[DFT (PBEsol)] tetragonal Al3LaMg4 in P4/mmm: cell volume = 189.1 Å³, number of atoms in the cell = 8
[r²SCAN+D3(BJ)] monoclinic C13H10N4O5 in C2: cell volume (Z = 2) = 608.9 Å³
[MACE-MPA-0 (machine-learned potential)] Eu2CN2Cl2 in C2/m: cell volume (14 atoms) = 289.3 Å³
[SOGGA] BaAuGa2 in Cmcm: cell volume (16 atoms) = 376.6 Å³
[r²SCAN+rVV10] monoclinic Nb2NaRbSe4 in P21/m: cell volume = 356.6 Å³, number of formula units Z = 2
[PET-OMat-S (machine-learned potential)] rhombohedral GaB3As4 in R3m: cell volume (hexagonal axes, Z = 3) = 386.5 Å³
[DFT (r2SCAN)] orthorhombic V2TaCN2 in Amm2: cell volume (12 atoms) = 114.7 Å³
[DFT (r2SCAN)] Cs2Lu3Zn5Ge5 in P3m1: cell volume = 357.9 Å³, number of formula units Z = 1
[r²SCAN+rVV10] rhombohedral ZrLi2I6 in R-3: cell volume (hexagonal axes) = 916.9 Å³, number of formula units Z = 3, volume per atom = 33.96 Å³
[DFT (PBE)] trigonal ordered Cd0.5Zn0.5Se in P3m1: cell volume = 105.8 Å³, number of atoms in the cell = 4, volume per atom = 26.45 Å³
[HSEsol] monoclinic Al2In4NSb5 in Pm: cell volume (Z = 1) = 339.9 Å³
[DFT (r2SCAN)] trigonal Al3Cu2Co4Hf3 in P-3m1: cell volume = 168.8 Å³, number of formula units Z = 1
[MACE-MPA-0 (machine-learned potential)] tetragonal Bi2CaO6 in P42/mnm: cell volume (18 atoms) = 267.8 Å³, volume per atom = 14.88 Å³
[DFT (PBEsol)] trigonal In2Se in P-3m1: cell volume = 78.64 Å³, number of atoms in the cell = 3
[DFT-LDA] Zn2SeTe in P3m1: cell volume = 96.29 Å³, number of atoms in the cell = 4
[DFT-LDA] Rh2TiSn in I4/mmm: cell volume (Z = 2) = 119.1 Å³
[TM] monoclinic V2MgO6 in C2/m (remark: doubtful: the cells may differ in a second way, such as a distortion that only some of them made, so their differences needn't come from the stated change): cell volume = 229.7 Å³, number of atoms in the cell = 18
[DFT (r2SCAN)] trigonal Zn2CaAs2 in P-3m1: cell volume = 104.2 Å³, number of formula units Z = 1
[PET-MAD-S 1.6+D3(BJ) (machine-learned potential)] orthorhombic CBrN in Imm2: cell volume (6 atoms) = 144.2 Å³
[r²SCAN+rVV10] Bi2Te2Se in C2/m: cell volume = 331.0 Å³, number of formula units Z = 2
[DFT (r2SCAN)] tetragonal PtMo in P4/mmm: cell volume (Z = 1) = 30.38 Å³
[DFT (r2SCAN)] rock-salt CaSe in Fm-3m: cell volume = 210.0 Å³, number of atoms in the cell = 8
[TM] rhombohedral TaKO3 in R-3: cell volume (hexagonal axes, Z = 6) = 454.8 Å³, volume per atom = 15.16 Å³
[r²SCAN+rVV10] monoclinic InAuNa2As2 in P21/m: cell volume (12 atoms) = 267.4 Å³